Simulation summary

crystal, symmetry, method, result
Na2SiS3, "P2_1/c, No. 14", r²SCAN shifted to the HSE06 gap, refractive index at 589 nm at 36° to the c axis 2.04; refractive index at 589 nm in a direction 12° from the a axis 2.06; RI at 589 nm (along b) 2.07
NiC2N4H2 (nickel hydrogencyanamide), "Pnnm, No. 58", r²SCAN shifted to the HSE06 gap, refractive index na at 589 nm 1.92; RI at 589 nm (along b) 2.14; refractive index for 589 nm light polarised parallel to the c-axis 1.68
Fe24LiK6S26Cl, "Pmm2, No. 25", r²SCAN shifted to the HSE06 gap, refractive index na at 589 nm 3.36; RI at 589 nm (along b) 2.78; refractive index for 589 nm light polarised parallel to the c-axis 3.23
GdSeCl, "Pmmn, No. 59", r²SCAN+rVV10 shifted to the HSE06 gap, refractive index na at 589 nm 2.29; RI at 589 nm (along b) 2.50; refractive index for 589 nm light polarised parallel to the c-axis 2.17
AlBi2S4Cl, "C2/m, No. 12", r²SCAN+rVV10 shifted to the HSE06 gap, refractive index at 589 nm nearly normal to the ab plane 3.02; refractive index at 589 nm in a direction 8° from the a axis 3.21; RI at 589 nm (along b) 3.23
C4H10CdN6OS2, "P2/c, No. 13", r²SCAN+rVV10 shifted to the HSE06 gap, RI at 589 nm (along b) 1.68; refractive index at 589 nm at 3° to the c axis 1.83; refractive index at 589 nm for light polarized almost perpendicular to the bc plane 1.90
KCu4AsS4, P21, r²SCAN shifted to the HSE06 gap, refractive index at 589 nm at 38° to the c axis 2.83; RI at 589 nm (along b) 3.01; refractive index at 589 nm in a direction 51° from the a axis 3.09
Cd2BaAs2S6, "Cmce, No. 64", r²SCAN+rVV10 shifted to the HSE06 gap, refractive index na at 589 nm 2.74; RI at 589 nm (along b) 2.61; refractive index for 589 nm light polarised parallel to the c-axis 2.59
TlU2O6, Imma, r²SCAN+U shifted to the HSE06 gap, refractive index na at 589 nm 2.08; RI at 589 nm (along b) 2.10; refractive index for 589 nm light polarised parallel to the c-axis 2.11
Mn2O5P, "C2/c, No. 15", r²SCAN+U shifted to the HSE06 gap, refractive index at 589 nm for light polarized at 9° to b 1.92; refractive index at 589 nm in a direction 49° from the a axis 2.24; refractive index at 589 nm at 17° to the c axis 3.67
ZnSrNa2Sb2, "Pmc2_1, No. 26", r²SCAN+rVV10 shifted to the HSE06 gap, refractive index na at 589 nm 4.43; RI at 589 nm (along b) 3.89; refractive index for 589 nm light polarised parallel to the c-axis 3.99
C9H6N2OS2, "P-1, No. 2", r²SCAN+rVV10 shifted to the HSE06 gap, refractive index at 589 nm in a direction 30° from the a axis 1.63; refractive index at 589 nm at 32° to the c axis 2.20; refractive index at 589 nm nearly normal to the ac plane 3.08